Calculated properties

| compound | space group | method | result |
|---|---|---|---|
| Sc2MoO6 | P321 | DFT (r2SCAN) | cell volume V (Z = 3) 313.7 Å³; volume per atom 11.62 Å³ |
| MoWN2 | P-3m1 | PET-OMAD-S (machine-learned potential) | unit cell volume 158.2 Å³; number of formula units Z 4; volume per atom 9.885 Å³ |